Computed values

amorphous Ti–Cu (50 at.% Ti and 50 at.% Cu) by r²SCAN (remark: a learned potential made the glass) → Kubo-Greenwood resistivity at room temperature 188 μΩ cm
amorphous Ir₀.₃₉Ti₀.₃₃Zr₀.₂₈ by r²SCAN (remark: a learned potential made the glass) → Kubo-Greenwood resistivity at room temperature 192 μΩ cm
amorphous W35Ni25P25B15 by r²SCAN (remark: a learned potential made the glass) → Kubo-Greenwood resistivity at room temperature 220 μΩ cm